Computed values

Within r²SCAN+rVV10, C2/c Y2GeO5(20-1) on P-3m1 HfSe2(0001) is found to have a work of interfacial separation of 0.55 J/m2, a shortest interfacial contact distance of 1.97 Å and an interface dipole potential step ΔV of -1.08 eV.
Within r²SCAN+rVV10, tetragonal Zr3GeO8(001) covered by cubic LaSn3(100) (remark: this method failed a lab check: work of separation) is found to have a work of interfacial separation of 1.35 J/m2.
Within r²SCAN+rVV10, F-43m AlP(110) on Cmcm CaSO4(001) is found to have a work of interfacial separation of 0.233 J/m2, a shortest interfacial contact distance of 1.95 Å and an interface dipole potential step ΔV of 1.32 eV.
hexagonal WSe2(0001) covered by orthorhombic ScAlN2(010) [wurtzite (10-10)], coincidence cell 2 was studied in r²SCAN+rVV10, where its work of interfacial separation equals 0.693 J/m2, its shortest interfacial contact distance equals 2.86 Å and its interface dipole potential step ΔV equals -0.522 eV.
Within r²SCAN+rVV10, β-W(100) covered by tetragonal Nb5Te4(100) is found to have a work of interfacial separation of 2.56 J/m2, a shortest interfacial contact distance of 2.63 Å and a Φ(Nb5Te4) − Φ(W) of -0.38 eV.
Within r²SCAN+rVV10, zinc-blende ZnTe(110) covered by cubic Y2O3(110) is found to have a work of interfacial separation of 0.51 J/m2, a shortest interfacial contact distance of 1.91 Å and an interface dipole potential step ΔV of -1.09 eV.
monoclinic V2O5(001) covered by chalcopyrite AgGaTe2(101) was studied in r²SCAN+rVV10, where its work of interfacial separation equals 0.31 J/m2, its shortest interfacial contact distance equals 1.94 Å and its interface dipole potential step ΔV equals -1.97 eV.
cubic SrF2(111) covered by wolframite InNbO4(010) was studied in r²SCAN+rVV10, where its work of interfacial separation equals 0.62 J/m2, its shortest interfacial contact distance equals 2.17 Å and its interface dipole potential step ΔV equals 1.18 eV.
Within r²SCAN+rVV10, cubic SrS(100) covered by monoclinic Nb6C5(11-1) (remark: this method failed a lab check: work of separation) is found to have a work of interfacial separation of 1.13 J/m2.
rhombohedral LiCoO2(0001) covered by tetragonal SrCu2O2(100) was studied in r²SCAN+rVV10, where its work of interfacial separation equals 1.54 J/m2, its shortest interfacial contact distance equals 1.79 Å and its interface dipole potential step ΔV equals 1.83 eV.
fcc Co(100) covered by cubic HfW2(100) was studied in r²SCAN+rVV10, where its work of interfacial separation equals 4.54 J/m2, its shortest interfacial contact distance equals 2.40 Å and its Φ(HfW2) − Φ(Co) equals -0.30 eV.
Pm-3n W(110) on P-4m2 InGaSb2(112) [zincblende (110)] was studied in r²SCAN+rVV10 (remark: this method failed a lab check: work of separation), where its work of interfacial separation equals 2.59 J/m2.